Q: What does CHGNet 0.3.0 (machine-learned potential) give for aluminum sulfide (R-3)?
A: The unit cell volume (hexagonal axes, Z = 6) is 531.2 Å³.

Q: What does r²SCAN give for SmCeN<sub>2</sub> (I4<sub>1</sub>/amd)?
A: The unit cell volume (Z = 4) is 259.0 Å³ and the volume per atom is 16.19 Å³.